crystal & symmetry & system & functional & electronic heat capacity coefficient [mJ/(mol K²)] \\
\hline
YNiSiN & P4/nmm & constrained to the LaNiSiN lattice & PBEsol+DMFT & 4.748 \\
ruthenium bismuth oxide (RuBiO$_{4}$) & P2$_{1}$/c & - & PBEsol+DMFT & 23.934 \\
ruthenium iron aluminum carbide (RuFe$_{2}$AlC) & P4/mmm & - & PBEsol+DMFT & 33.270 \\
La2NiO2 & I4/mmm & on the lattice of La2NiN2 & PBEsol+DMFT & 7.260 \\
lanthanum titanium oxide (LaTiO$_{3}$) & C2/m & (100)-oriented surface, 13.1 Å thick layer & PBEsol+DMFT & 3.465 \\
Mg-Sc-Ru compound MgSc$_{3}$Ru$_{2}$ & P4/mmm & - & PBEsol+DMFT & 10.314 \\
HfNbCSn & P6$_{3}$mc & - & PBEsol+DMFT & 6.304 \\
Zr-Rh-Ni compound Zr$_{2}$Rh$_{3}$Ni$_{3}$ & Pmmm & - & PBEsol+DMFT & 35.840 \\